Computed values

Formula  Symmetry  Case  Theory  Isochoric heat capacity [MJ/(m³ K)]
Li2CuP2O7  C2/c  absolute temperature 300 K  r²SCAN  2.19